Computed values

LaRu2Sb2 (P4/nmm) | r²SCAN | unscreened Drude plasma energy: 3.54 eV | smallest principal Drude plasma energy ħω_p: 1.80 eV | lowest plasmon energy: 15.96 eV | Q_LSP (−ε′/ε″) at 633 nm: 0.07 | opaque-surface solar absorptance α_sol: 48 % | daylight transmittance of a 10 nm film: 32 %
YNiSi2(131) surface (Cmcm) | RPBE | RPBE ΔE_ads(*H): -0.14 eV
La3Cu3Ga2 (Cmcm) | r²SCAN | Ga-site Vzz: 3.27 ×10²¹ V/m² | EFG asymmetry parameter η at the Ga site: 0.31 | magnitude of the Ga quadrupole coupling constant: 13.5 MHz | max. NQR freq. (Ga): 6.85 MHz
Zr2Mn2In (Cmmm) | r²SCAN | nearest-neighbour spacing d(Mn–Mn): 2.66 Å | first-neighbor distance r(Mn–In): 2.82 Å | first-neighbor distance r(Zr–Mn): 2.92 Å
ZrTi2ZnC (P4/mmm) | r²SCAN | ε″ (interband, 3 eV): 14 | ε″ (interband, 5 eV): 11
LiMnSb (P4/nmm) | r²SCAN | Pugh ratio (K/G): 1.50 | longitudinal elastic wave velocity (vl): 3.98 km s⁻¹ | speed of sound (transverse waves): 2.36 km s⁻¹ | mean sound speed: 2.62 km s⁻¹ | Debye temperature: 276 K | κL,min: 0.61 W m⁻¹ K⁻¹
SmAg2In (Fm-3m) | r²SCAN | unscreened Drude plasma energy: 4.65 eV | lowest plasmon energy: 11.71 eV | opaque-surface solar absorptance α_sol: 45 % | daylight transmittance of a 10 nm film: 24 % | average interband dielectric loss factor ε″ over the 800–2500 nm band: 22
Fe3As(0001) surface (P6_3/mmc), 6.3 Å thin film | HSE | average DOS within approximately ±0.2 eV of the Fermi level: 0.258 states/eV per atom | spin polarization P close to the Fermi level: -63.18 % | highest spin magnetic moment among all atomic sites: 3.228 μ_B
Sc2In3Ga3N8 (P3m1) | PET-MAD-S 1.6 (machine-learned potential) | second-order elastic constant C44: 55.48 GPa | Poisson's ratio from the Hill-averaged bulk and shear moduli: 0.320 | longitudinal wave velocity of the polycrystalline aggregate: 6.435 km s⁻¹ | polycrystalline transverse sound velocity: 3.312 km s⁻¹ | θD from elastic constants: 461.5 K
CaV4O8 (C2/m) | r²SCAN+U | volume magnetization μ0M: 0.42 T | P(EF): 100 %
FrBa2Zn2F9 (R3m) | r²SCAN | E_f: -3.31 eV/atom
FeGaGe (Fddd) | r²SCAN (remark: metallic, and in good metals electrons carry most of the heat) | Pugh ratio (K/G): 1.49 | longitudinal elastic wave velocity (vl): 5.13 km s⁻¹ | speed of sound (transverse waves): 3.05 km s⁻¹ | mean sound speed: 3.38 km s⁻¹ | Debye temperature: 414 K | κL,min: 1.1 W m⁻¹ K⁻¹
Zr4AuGeC2 (P-6m2) | r²SCAN | ε″ (interband, 3 eV): 12 | ε″ (interband, 5 eV): 7.8
KNa2VO4 (I-42m) | r²SCAN+rVV10 | mass density: 2.84 g/cm^3 | signed distance to the hull of all other phases (positive above): -3 meV per atom | cohesive energy Ec: 4.83 eV/atom
CuCrO4 (Cmcm) | r²SCAN+U | E_f: -1.36 eV/atom
cubic CdTe(110)/tetragonal CdZnTe2(100) [zincblende (110)] heterojunction | r²SCAN+rVV10 with dielectric-dependent hybrid r²SCAN band edges (remark: not checked against measurements) | hole barrier from CdTe into CdZnTe2: -0.10 eV | electron barrier from CdZnTe2 into CdTe: -0.30 eV
ZrTiCu2 (P4/mmm) | r²SCAN | ε″ (interband, 3 eV): 11 | ε″ (interband, 5 eV): 9.6
Al2O3 (C2/c) | r²SCAN | E_above_hull: 44 meV per atom | cohesive energy Ec: 6.41 eV/atom | mass density: 3.68 g/cm^3 [experimental value: Al2O3 (phase not stated): cohesive energy 734.05 kcal/mol (enthalpy of atomisation at 298.15 K); Al2O3 (sapphire, R-3c): density 3.98 g/cm³ (293 K)]
AlGeTe3 (R-3) | r²SCAN+rVV10 | bulk elastic modulus: 29 GPa
Cs4AuHCl2 (P2/m), sulfur incorporated on the chlorine sublattice (site 1 of 2), sublattice concentration 1/8 | MACE-MPA-0 (machine-learned potential) | substitution energy: 1.67 eV
Sc2S3 (C2/m), nitrogen incorporated on the sulfur sublattice, 4i site at (0.26, 0, 0.76) | r²SCAN with HSE06 band edges | (1+/1−) transition level above the valence band: 0.33 eV | (1+/1−) transition level below the conduction band: 1.58 eV
Sc4Rh2Au (R-3m) | r²SCAN | ε1 at 633 nm: -3.7 | imaginary part of the dielectric function at 633 nm: 16
Ta2V2WFe (P4mm) | r²SCAN (remark: doubtful) | average DOS within approximately ±0.2 eV of the Fermi level: 0.678 states/eV per atom | highest spin magnetic moment among all atomic sites: 2.046 μ_B
MnFe2PtNi2 (P2/m) | GGA-PBEsol | E_f: -0.06 eV/atom